{"compound": "rhombohedral Zr3N2", "space_group": "R-3c, #167", "method": "r2SCAN+D3(BJ)", "unit cell volume (hexagonal axes) [Å³]": 428.9, "number of formula units Z": 6}
{"compound": "cubic LiNi2Si", "space_group": "Fm-3m, #225", "method": "r2SCAN-L", "unit cell volume (Z = 4) [Å³]": 167.3}
{"compound": "GeSi3", "space_group": "P2/m", "method": "GGA-PBEsol", "unit cell volume [Å³]": 165.2, "number of formula units Z": 2, "volume per atom [Å³]": 20.65}
{"compound": "monoclinic CuAgZnSiS2Te2", "space_group": "C2, #5", "method": "SevenNet-0 (machine-learned potential)", "unit cell volume [Å³]": 387.2, "number of formula units Z": 2}